First-principles data

At the r²SCAN level, YPd4Ga6 (P-6m2) (remark: metallic, and in good metals electrons carry most of the heat) shows a bulk over shear modulus of 4.78, a longitudinal sound speed of 4.34 km/s, a transverse sound speed of 1.76 km/s, a mean sound speed of 1.99 km/s, a Debye temperature of 232 K and a minimum lattice thermal conductivity of 0.67 W/(m K).